Simulation summary

r2SCAN + spin-orbit coupling run on C5H6BiCl4N [Cc], electrons finished: highest power factor over relaxation time (300 K) = 4.7 ×10¹⁰ W/(m K² s), highest power factor over relaxation time (600 K) = 5.7 ×10¹⁰ W/(m K² s), highest power factor over relaxation time (900 K) = 5.7 ×10¹⁰ W/(m K² s)
r2SCAN + spin-orbit coupling run on Li4(BH4)(NH2)3 [#199], mobile electrons finished: highest power factor over relaxation time (300 K) = 3.2 ×10¹⁰ W/(m K² s), highest power factor over relaxation time (600 K) = 8.5 ×10¹⁰ W/(m K² s), highest power factor over relaxation time (900 K) = 14 ×10¹⁰ W/(m K² s)
HSE06 + spin-orbit coupling run on Na2AgSb [#63], mobile electrons finished: highest power factor over relaxation time (300 K) = 8.6 ×10¹⁰ W/(m K² s), highest power factor over relaxation time (600 K) = 26 ×10¹⁰ W/(m K² s), highest power factor over relaxation time (900 K) = 48 ×10¹⁰ W/(m K² s)
HSE06 + spin-orbit coupling run on Bi2Se2S [#166], hole transport finished: highest power factor over relaxation time (with a coefficient of at least 100 microvolt per K, 300 K) = 1.9 ×10¹⁰ W/(m K² s)
r2SCAN + spin-orbit coupling run on YScGe2O7 [#5], hole transport finished: highest power factor over relaxation time (300 K) = 10 ×10¹⁰ W/(m K² s), highest power factor over relaxation time (600 K) = 18 ×10¹⁰ W/(m K² s), highest power factor over relaxation time (900 K) = 20 ×10¹⁰ W/(m K² s)
r2SCAN + spin-orbit coupling run on BaPtTeO6 [#149], mobile electrons finished: highest power factor over relaxation time (300 K) = 11 ×10¹⁰ W/(m K² s), highest power factor over relaxation time (600 K) = 24 ×10¹⁰ W/(m K² s), highest power factor over relaxation time (900 K) = 30 ×10¹⁰ W/(m K² s)
HSE06 + spin-orbit coupling run on BaSrCaMgSi2O8 [#156], mobile electrons finished: highest power factor over relaxation time (with a coefficient of at least 100 microvolt per K, 300 K) = 2.7 ×10¹⁰ W/(m K² s), highest power factor over relaxation time (with a coefficient of at least 100 microvolt per K, 600 K) = 9.3 ×10¹⁰ W/(m K² s)
HSE06 + spin-orbit coupling run on γ-SeO2, mobile electrons finished: highest power factor over relaxation time (300 K) = 9.2 ×10¹⁰ W/(m K² s), highest power factor over relaxation time (600 K) = 19 ×10¹⁰ W/(m K² s), highest power factor over relaxation time (900 K) = 25 ×10¹⁰ W/(m K² s)
r2SCAN + spin-orbit coupling run on YCu2InO4 [P-3m1], holes (remark: The undoped crystal's own electrons and holes change the coefficient by 10 μV/K or more up to 10¹⁸ per cm³ at 600 K and up to 10¹⁹ at 900 K, and the second set's often at heavier doping and lower temperature too. Those values, of which some even have their sign reversed, hang on the gap, and on giving electrons and holes the same relaxation time. r2SCAN usually makes a gap too narrow. HSE06 gives these bands a gap of 1.89 eV) finished: highest power factor over relaxation time (300 K) = 40 ×10¹⁰ W/(m K² s), highest power factor over relaxation time (600 K) = 60 ×10¹⁰ W/(m K² s), highest power factor over relaxation time (900 K) = 66 ×10¹⁰ W/(m K² s)
r2SCAN + spin-orbit coupling run on AlVMoO7 [#62], hole transport finished: highest power factor over relaxation time (300 K) = 7.3 ×10¹⁰ W/(m K² s)
r2SCAN + spin-orbit coupling run on NaSr2IO6 [#14], mobile electrons finished: highest power factor over relaxation time (300 K) = 3.2 ×10¹⁰ W/(m K² s), highest power factor over relaxation time (600 K) = 8.5 ×10¹⁰ W/(m K² s), highest power factor over relaxation time (900 K) = 15 ×10¹⁰ W/(m K² s)
r2SCAN + spin-orbit coupling run on Sr3MgPdO6 [#167], hole transport finished: highest power factor over relaxation time (300 K) = 12 ×10¹⁰ W/(m K² s), highest power factor over relaxation time (600 K) = 13 ×10¹⁰ W/(m K² s), highest power factor over relaxation time (900 K) = 14 ×10¹⁰ W/(m K² s)
r2SCAN + spin-orbit coupling run on LiLaGe2 [#62], hole transport (remark: The undoped crystal's own electrons and holes change the coefficient by 10 μV/K or more up to 10²¹ per cm³ at 300 K, up to 10²¹ at 600 K and up to 10²¹ at 900 K, and the second set's often at heavier doping and lower temperature too. Those values, of which some even have their sign reversed, hang on the overlap, and on giving electrons and holes the same relaxation time. r2SCAN can close a real gap. HSE06 gives these bands no gap) finished: highest power factor over relaxation time (300 K) = 0.50 ×10¹⁰ W/(m K² s), highest power factor over relaxation time (600 K) = 0.21 ×10¹⁰ W/(m K² s)
HSE06 + spin-orbit coupling run on PtGe2Te2Se2 [#12], mobile electrons finished: highest power factor over relaxation time (300 K) = 11 ×10¹⁰ W/(m K² s), highest power factor over relaxation time (600 K) = 36 ×10¹⁰ W/(m K² s), highest power factor over relaxation time (900 K) = 59 ×10¹⁰ W/(m K² s)
r2SCAN + spin-orbit coupling run on Ca2Ta2O7 [#227], mobile electrons finished: highest power factor over relaxation time (with a coefficient of at least 100 microvolt per K, 300 K) = 12 ×10¹⁰ W/(m K² s)
r2SCAN + spin-orbit coupling run on Mo3Al8 [C2/m], holes (remark: The undoped crystal's own electrons and holes change the coefficient by 10 μV/K or more up to 10²⁰ per cm³ at 300 K, up to 10²¹ at 600 K and up to 10²¹ at 900 K, and the second set's often at heavier doping and lower temperature too. Those values, of which some even have their sign reversed, hang on the overlap, and on giving electrons and holes the same relaxation time. HSE06 gives these bands a gap of 0.18 eV) finished: highest power factor over relaxation time (300 K) = 6.4 ×10¹⁰ W/(m K² s), highest power factor over relaxation time (600 K) = 14 ×10¹⁰ W/(m K² s), highest power factor over relaxation time (900 K) = 9.0 ×10¹⁰ W/(m K² s)
HSE06 + spin-orbit coupling run on Ba2BiO4 [#1], mobile electrons finished: highest power factor over relaxation time (300 K) = 14 ×10¹⁰ W/(m K² s), highest power factor over relaxation time (600 K) = 33 ×10¹⁰ W/(m K² s), highest power factor over relaxation time (900 K) = 49 ×10¹⁰ W/(m K² s)
HSE06 + spin-orbit coupling run on CaAu2O4 [#88], mobile electrons finished: highest power factor over relaxation time (300 K) = 6.9 ×10¹⁰ W/(m K² s), highest power factor over relaxation time (600 K) = 15 ×10¹⁰ W/(m K² s), highest power factor over relaxation time (900 K) = 20 ×10¹⁰ W/(m K² s)
r2SCAN + spin-orbit coupling run on MgGa2SnAs4 [#121], hole transport (remark: The undoped crystal's own electrons and holes change the coefficient by 10 μV/K or more up to 10¹⁸ per cm³ at 900 K, and the second set's often at heavier doping and lower temperature too. Those values hang on the gap, and on giving electrons and holes the same relaxation time. r2SCAN usually makes a gap too narrow. HSE06 gives these bands a gap of 1.10 eV) finished: highest power factor over relaxation time (300 K) = 8.9 ×10¹⁰ W/(m K² s), highest power factor over relaxation time (600 K) = 32 ×10¹⁰ W/(m K² s), highest power factor over relaxation time (900 K) = 61 ×10¹⁰ W/(m K² s)
r2SCAN + spin-orbit coupling run on PrAuSn [#186], hole transport (remark: The undoped crystal's own electrons and holes change the coefficient by 10 μV/K or more up to 10²⁰ per cm³ at 300 K, up to 10²⁰ at 600 K and up to 10²⁰ at 900 K, and the second set's often at heavier doping and lower temperature too. Those values, of which some even have their sign reversed, hang on the overlap, and on giving electrons and holes the same relaxation time. r2SCAN can close a real gap. In the DFT code and without spin-orbit coupling, HSE06 gives these bands no gap) finished: highest power factor over relaxation time (300 K) = 0.85 ×10¹⁰ W/(m K² s), highest power factor over relaxation time (600 K) = 4.0 ×10¹⁰ W/(m K² s), highest power factor over relaxation time (900 K) = 9.0 ×10¹⁰ W/(m K² s)
r2SCAN + spin-orbit coupling run on Be2Sn2As3P [#5], mobile electrons (remark: The undoped crystal's own electrons and holes change the coefficient by 10 μV/K or more up to 10¹⁸ per cm³ at 900 K, and the second set's often at heavier doping and lower temperature too. Those values hang on the gap, and on giving electrons and holes the same relaxation time. r2SCAN usually makes a gap too narrow. HSE06 gives these bands a gap of 1.26 eV) finished: highest power factor over relaxation time (300 K) = 13 ×10¹⁰ W/(m K² s), highest power factor over relaxation time (600 K) = 46 ×10¹⁰ W/(m K² s), highest power factor over relaxation time (900 K) = 90 ×10¹⁰ W/(m K² s)
HSE06 + spin-orbit coupling run on Tl3SbS4 [#2], mobile electrons finished: highest power factor over relaxation time (300 K) = 4.8 ×10¹⁰ W/(m K² s), highest power factor over relaxation time (600 K) = 14 ×10¹⁰ W/(m K² s), highest power factor over relaxation time (900 K) = 22 ×10¹⁰ W/(m K² s)
r2SCAN + spin-orbit coupling run on Na3H5Se4O16 [#2], hole transport (remark: The holes are so heavy that they may hop rather than move in bands, which the calculation assumes) finished: highest power factor over relaxation time (300 K) = 4.3 ×10¹⁰ W/(m K² s)
r2SCAN + spin-orbit coupling run on tetragonal NaBH4 [#137], mobile electrons finished: highest power factor over relaxation time (with a coefficient of at least 100 microvolt per K, 300 K) = 13 ×10¹⁰ W/(m K² s)